Computed values

Formula & Space group & Method & Remark & Result \\
\hline
Al1 Ca2 Ge4 Pt3 & P$\bar{4}$m2 & r²SCAN & - & formation energy relative to the convex hull 84 meV per atom; cohesive energy per atom 4.80 eV/atom; DOS(E$_F$) 0.39 per eV per atom; band-structure Sommerfeld coefficient γ$_{band}$ 9.3 mJ/(mol K²); crystal density 8.69 g cm⁻³; formation energy with SOC -0.754 eV/atom \\
Ba1 Cu1 Np1 S4 & P2$_1$/m & r²SCAN & - & formation energy relative to the convex hull 64 meV per atom; cohesive energy per atom 4.75 eV/atom; DOS(E$_F$) 0.28 per eV per atom; band-structure Sommerfeld coefficient γ$_{band}$ 4.62 mJ/(mol K²); crystal density 5.94 g cm⁻³; formation energy with SOC -1.579 eV/atom \\
Ni5 Pt4 Rh1 & P4/mmm & r²SCAN & - & formation energy relative to the convex hull 14 meV per atom; cohesive energy per atom 5.24 eV/atom; DOS(E$_F$) 0.96 per eV per atom; band-structure Sommerfeld coefficient γ$_{band}$ 22.6 mJ/(mol K²); crystal density 15.04 g cm⁻³; formation energy with SOC -0.090 eV/atom \\
Ga2 In1 Ni1 & Cmcm & r²SCAN & - & formation energy relative to the convex hull 102 meV per atom; cohesive energy per atom 3.36 eV/atom; DOS(E$_F$) 0.27 per eV per atom; band-structure Sommerfeld coefficient γ$_{band}$ 2.52 mJ/(mol K²); crystal density 7.99 g cm⁻³ \\
Cu2AgIn & Imm2 & r²SCAN & - & formation energy relative to the convex hull 78 meV per atom; cohesive energy per atom 3.23 eV/atom; DOS(E$_F$) 0.25 per eV per atom; band-structure Sommerfeld coefficient γ$_{band}$ 2.32 mJ/(mol K²); crystal density 9.46 g cm⁻³ \\
Mn2 Sn1 Zr2 & Cmmm & r²SCAN & - & formation energy relative to the convex hull 179 meV per atom; cohesive energy per atom 4.41 eV/atom; DOS(E$_F$) 0.74 per eV per atom; band-structure Sommerfeld coefficient γ$_{band}$ 8.70 mJ/(mol K²); crystal density 7.03 g cm⁻³; formation energy with SOC -0.193 eV/atom \\
BaCu3In3 & Pmmn & r²SCAN & - & formation energy relative to the convex hull 114 meV per atom; cohesive energy per atom 3.20 eV/atom; DOS(E$_F$) 0.35 per eV per atom; band-structure Sommerfeld coefficient γ$_{band}$ 5.81 mJ/(mol K²); crystal density 7.50 g cm⁻³ \\
AuNb8Se20 & C2/m & r2SCAN+rVV10 & - & formation energy relative to the convex hull 0.0 meV per atom; cohesive energy per atom 4.73 eV/atom; DOS(E$_F$) 0.32 per eV per atom; band-structure Sommerfeld coefficient γ$_{band}$ 21.5 mJ/(mol K²); crystal density 6.35 g cm⁻³; formation energy with SOC -0.865 eV/atom \\
Fe6Zn2CN & C2/m & r²SCAN & - & formation energy relative to the convex hull 62 meV per atom; cohesive energy per atom 4.33 eV/atom; DOS(E$_F$) 0.51 per eV per atom; band-structure Sommerfeld coefficient γ$_{band}$ 12.1 mJ/(mol K²); crystal density 7.28 g cm⁻³ \\
CaAu6Zn & P4/mmm & r²SCAN & - & formation energy relative to the convex hull 63 meV per atom; cohesive energy per atom 3.35 eV/atom; DOS(E$_F$) 0.33 per eV per atom; band-structure Sommerfeld coefficient γ$_{band}$ 6.32 mJ/(mol K²); crystal density 13.3 g cm⁻³; formation energy with SOC -0.345 eV/atom \\
Pt1 Rh2 & P$\bar{3}$m1 & r²SCAN & - & formation energy relative to the convex hull 18 meV per atom; cohesive energy per atom 5.53 eV/atom; DOS(E$_F$) 1.50 per eV per atom; band-structure Sommerfeld coefficient γ$_{band}$ 10.62 mJ/(mol K²); crystal density 15.56 g cm⁻³; formation energy with SOC -0.009 eV/atom \\
Er1 Tl3 & Pm$\bar{3}$m & r²SCAN & 4f levels left out & formation energy relative to the convex hull 0.0 meV per atom; DOS(E$_F$) 0.47 per eV per atom; band-structure Sommerfeld coefficient γ$_{band}$ 4.40 mJ/(mol K²); crystal density 12.46 g cm⁻³; formation energy with SOC -0.287 eV/atom \\
Cu1 Si1 Sr1 & P$\bar{6}$m2 & r²SCAN & - & formation energy relative to the convex hull 36 meV per atom; cohesive energy per atom 3.83 eV/atom; DOS(E$_F$) 0.50 per eV per atom; band-structure Sommerfeld coefficient γ$_{band}$ 3.54 mJ/(mol K²); crystal density 4.39 g cm⁻³ \\
Au1 Zn4 & I4/m & r²SCAN & - & formation energy relative to the convex hull 41 meV per atom; cohesive energy per atom 1.96 eV/atom; DOS(E$_F$) 0.23 per eV per atom; band-structure Sommerfeld coefficient γ$_{band}$ 2.70 mJ/(mol K²); crystal density 10.4 g cm⁻³; formation energy with SOC -0.113 eV/atom \\
Rh2SbAs & Pmn21 & r²SCAN & - & formation energy relative to the convex hull 35 meV per atom; cohesive energy per atom 4.58 eV/atom; DOS(E$_F$) 0.39 per eV per atom; band-structure Sommerfeld coefficient γ$_{band}$ 3.64 mJ/(mol K²); crystal density 9.77 g cm⁻³; formation energy with SOC -0.497 eV/atom \\
Ca3 Ga2 Sn4 & C2/m & r²SCAN & - & formation energy relative to the convex hull 97 meV per atom; cohesive energy per atom 3.26 eV/atom; DOS(E$_F$) 0.36 per eV per atom; band-structure Sommerfeld coefficient γ$_{band}$ 7.74 mJ/(mol K²); crystal density 4.93 g cm⁻³; formation energy with SOC -0.486 eV/atom \\